DFT results

## orthorhombic Bi2O3 (Iba2, #45)
HSE06 results
theoretical band gap: 3.01 eV
lab value: Bi2O3 (α, monoclinic, P21/c): band gap 2.8 eV

## La2NiPt0.75Mn0.25O6 (P21/c, #14), random solid solution
HSE06 results
theoretical band gap: 2.91 eV